Simulation summary

Calculations on sodium indium gallium iodide (NaIn2GaI4) (P2/m, monoclinic) with DFT-HSE06 yield a computed smallest direct gap of 1.920 eV.

With DFT-r2SCAN, we obtain for Mn2RuRh (P4/mmm) a field gradient Vzz (Mn) of 0.00 ×10²¹ V/m², a field gradient Vzz (Ru) of 0.24 ×10²¹ V/m², a field gradient's asymmetry (Ru) of 0.00, a quadrupole coupling size (Ru) of 2.67 MHz, a highest NQR line (Ru) of 0.800 MHz and a field gradient Vzz (Rh) of 1.80 ×10²¹ V/m².